formula  symmetry  case  functional  theoretical minimum direct band gap [eV]  expt.
rock-salt SrS  Fm-3m  +1.2% uniaxial strain along [111]  r2SCAN meta-GGA  3.406  unstrained SrS (NaCl structure, Fm-3m): smallest direct gap = 4.83 eV (2 K, at X)
GeSiCSn(11-20) surface  P3m1  3.7 Å thick  PBE+D3(BJ)  0.767  -
rock salt calcium selenide  Fm-3m  uniaxial [001] strain of +1.5%  HSE06 hybrid DFT  4.075  unstrained CaSe (NaCl type, Fm-3m): smallest direct gap = 4.9 eV (single crystal, 2 K, direct gap at X point)
Al$_{2}$ScInN$_{4}$  P4mm  -  WC  0.750  -